DFT results

CrRhNi6 [P4/mmm] was studied in PET-OMat-S (machine-learned potential), where its unit cell volume (Z = 1) equals 90.81 Å³ and its volume per atom equals 11.35 Å³. Within HSE06, ScO2 [No. 2] is found to have a unit cell volume (Z = 3) of 99.02 Å³ and a volume per atom of 11.00 Å³. Within r2SCAN+rVV10, RbAuTe2 [No. 127] is found to have a unit cell volume of 279.7 Å³ and a number of atoms in the cell of 8. Within SCAN, L12 Ni3Fe [Pm-3m] is found to have a unit cell volume of 42.76 Å³, a number of atoms in the cell of 4 and a volume per atom of 10.69 Å³. Sm4Cr3P6 [R-3m] was studied in PBE, where its unit cell volume (hexagonal axes, 39 atoms) equals 902.1 Å³ and its volume per atom equals 23.13 Å³. Ca2CdF6 [No. 189] was studied in r2SCAN+rVV10, where its unit cell volume equals 106.6 Å³ and its number of atoms in the cell equals 9. Within HSE06, stannite Cu2ZnSnS4 is found to have a unit cell volume of 323.0 Å³ and a number of formula units Z of 2. Within MACE-MPA-0 (machine-learned potential), CdGa4Bi4O [No. 160] is found to have a unit cell volume (hexagonal axes, Z = 3) of 878.8 Å³.